First-principles data

According to DFT (PBEsol), In<sub>2</sub>GeS [R-3m] has a single-crystal elastic constant C13 of 49.44 GPa, a single-crystal elastic constant C33 of 91.02 GPa, a single-crystal elastic constant C44 of 34.25 GPa, a ν<sub>VRH</sub> of 0.386, a longitudinal sound velocity v<sub>l</sub> (polycrystalline) of 3.645 km s⁻¹ and a transverse wave speed c<sub>T</sub> in a polycrystalline solid of 1.572 km s⁻¹.
At the DFT (PBEsol) level, Hf2NbAl [P4/mmm] shows a single-crystal elastic constant C13 of 117.5 GPa, a single-crystal elastic constant C33 of 146.6 GPa, a single-crystal elastic constant C44 of 89.18 GPa, an intraband plasma frequency ω<sub>p</sub> (isotropic average) of 4.167 eV, a free-carrier plasma energy in the ab plane of 3.767 eV and a c-axis Drude plasma frequency of 4.869 eV.
According to hybrid DFT (HSE06), TiAuGa<sub>2</sub> [P4/mmm] has a single-crystal elastic constant C13 of 93.03 GPa, a single-crystal elastic constant C33 of 197.8 GPa, a single-crystal elastic constant C44 of 51.55 GPa, a ν<sub>VRH</sub> of 0.327, a longitudinal sound velocity v<sub>l</sub> (polycrystalline) of 4.439 km s⁻¹ and a transverse wave speed c<sub>T</sub> in a polycrystalline solid of 2.252 km s⁻¹.
According to WC, KScTe<sub>2</sub> [R-3m] has a single-crystal elastic constant C13 of 19.38 GPa, a single-crystal elastic constant C33 of 54.70 GPa, a single-crystal elastic constant C44 of 20.69 GPa, a ν<sub>VRH</sub> of 0.245, a longitudinal sound velocity v<sub>l</sub> (polycrystalline) of 3.633 km s⁻¹ and a transverse wave speed c<sub>T</sub> in a polycrystalline solid of 2.110 km s⁻¹.